Computed values

HSE06 gives MnCuP (Pnma) a calculated direct gap Eg^dir of 0.62 eV.
HSE06 predicts that Mg2Si2AsP3 (C2) has a calculated direct gap Eg^dir of 1.93 eV and a calculated band-gap energy (incl. SOC) of 1.92 eV.
HSE06 gives Sr2MgIrO6 (Fm-3m) a calculated direct gap Eg^dir of 1.66 eV.
HSE06 gives Fr2Mn3Cl8 (C2/m) a calculated direct gap Eg^dir of 4.67 eV and a calculated band-gap energy (incl. SOC) of 4.57 eV.
HSE06 predicts that C16H14N2S3 (P-1) has a calculated direct gap Eg^dir of 4.29 eV and a calculated band-gap energy (incl. SOC) of 4.29 eV.
r²SCAN+U gives LiNbO3-type FeInO3 a calculated direct gap Eg^dir of 2.76 eV.
HSE06 predicts that calcite-type VBO3 (R-3c) has a calculated direct gap Eg^dir of 2.92 eV.
GW (G0W0@r²SCAN) predicts that Sc2Zr8O19 (P-4m2) has a calculated direct gap Eg^dir of 4.84 eV, a VBM quasiparticle weight Z of 0.77, a quasiparticle weight at the conduction band minimum of 0.81, a calculated band-gap energy (incl. SOC) of 4.73 eV and a calculated direct band gap with SOC of 4.84 eV.
HSE06 predicts that PrZn2PN4 (I-42m) (remark: 4f levels left out) has a calculated direct gap Eg^dir of 3.58 eV.
HSE06 gives pre-perovskite PbTiO3 (I4/m) a calculated direct gap Eg^dir of 3.51 eV.
HSE06 predicts that Na3Si3N5 (P-1) has a calculated direct gap Eg^dir of 4.61 eV, a crystallographic density Dx of 2.84 g/cc and an energy above the lowest-energy combination of other phases of 58 meV per atom.
HSE06 predicts that PtSe2 (R-3m) has a calculated direct gap Eg^dir of 1.37 eV, a calculated band-gap energy (incl. SOC) of 0.76 eV and a calculated direct band gap with SOC of 1.34 eV. Experimentally, PtSe2 (1T, P-3m1) has a band gap of 0.62 eV (film, bilayer, scanning tunneling spectroscopy).
HSE06 predicts that CsCaDyBr6 (P-31c) (remark: 4f levels left out) has a calculated direct gap Eg^dir of 6.00 eV.
HSE06 predicts that BaSr2RhO5 (Immm) has a calculated direct gap Eg^dir of 1.58 eV.
HSE06 gives TiF3 (C2/c) a calculated direct gap Eg^dir of 2.72 eV.
HSE06 predicts that Tl3(B12H12)Cl (R-3m) has a calculated direct gap Eg^dir of 5.03 eV, a calculated band-gap energy (incl. SOC) of 4.54 eV and a calculated direct band gap with SOC of 4.54 eV.